DFT results

1. tetragonal TaPd5Te (P4/mmm, no. 123): PBEsol unit cell volume (7 atoms) 120.3 Å³, volume per atom 17.18 Å³